Calculated properties

- Cmcm Ta3N5(001) on P21/m ZrSe3(001): r2SCAN+rVV10 work of separation 0.640 J/m², shortest distance across 2.79 Å, interface dipole -0.304 eV
- HfMo2O8 [P-3m1]: r2SCAN+rVV10 (remark: has imaginary modes) most imaginary phonon frequency -20 cm-1, highest phonon frequency 1032 cm-1
- C4H12CoO9 [Cc]: r2SCAN+U+rVV10 electrons per atom (filled shells, Co 3d) 7.2, band centre from the valence band top (filled shells, Co 3d) -2.08 eV, electrons per atom (filled shells, H 1s) 0.4, band centre from the valence band top (filled shells, H 1s) -7.14 eV, electrons per atom (filled shells, C 2p) 2.4, band centre from the valence band top (filled shells, C 2p) -5.28 eV
- MgGa2S3Te [P1]: r²SCAN static dielectric constant 8.6
- AlPtSi [F-43m]: LDA volume 15.9 Å³/atom
- InGaZnO4 [P2/m], Mg on Zn's site next to W on In's site, an ordered alloy: r²SCAN (remark: Mg_Zn–W_In(+3) may not be converged; W_In(+3) may not be converged) binding energy (positive if they attract) (Mg_Zn(0) + W_In(+3) → Mg_Zn–W_In(+3)) 0.03 eV
- EuMnOSe [Cmc21]: r²SCAN electrons per atom (filled shells, Eu 5d) 1.1, band centre from the valence band top (filled shells, Eu 5d) -4.61 eV, electrons per atom (filled shells, Eu 4f) 6.9, band centre from the valence band top (filled shells, Eu 4f) -0.15 eV, electrons per atom (filled shells, Mn 3d) 5.3, band centre from the valence band top (filled shells, Mn 3d) -3.86 eV
- Co8Si [I4/mmm]: r²SCAN permittivity at 633 nm (ε1) -11, permittivity at 633 nm (ε2) 25
- Au4HfSc [C2/m], (0 1 0) face, t_film = 7.0 Å: r2SCAN+SOC (remark: doubtful: it includes the strain energy of another functional's geometry) surface energy 1.94 J/m2
- film of Pd(111) on B(10-11): r2SCAN+rVV10 with HSE06 band edges (remark: this method failed a lab check: a barrier's change between two metals on one substrate) electron barrier 1.68 eV, hole barrier 0.370 eV
- TiO2 [Pnma]: r²SCAN electron density of states mass 6.2 m_e, effective density of conduction states at 300 K 3.8e+20 per cm³, distance to the next conduction band 0.00 eV, hole mass 3.6 m_e, hole density of states mass 8.1 m_e, effective density of valence states at 300 K 5.7e+20 per cm³ [expt.: TiO2 (anatase, I41/amd): hole mass 0.8 m_e]
- CrZr3S8 [R-3m], at 300 K: r2SCAN+rVV10 frequency below which heat is carried in 100 nm grains (50%) 47 cm-1, frequency below which heat is carried in 100 nm grains (90%) 114 cm-1